Computed values

compound; symmetry; method; result
orthorhombic PbCl2; -; PBEsol; "conventional cell volume 306.6 Å³; number of formula units Z 4; volume per atom 25.55 Å³"
Rb2Hg3Te4; Ibam; r²SCAN; "conventional cell volume 1366 Å³; number of atoms in the cell 36"
ordered W0.5Mo0.5N; Cc; r²SCAN; conventional cell volume (32 atoms) 324.7 Å³
α-PbO2-type SnO2; -; SCAN; "conventional cell volume 142.5 Å³; number of atoms in the cell 12"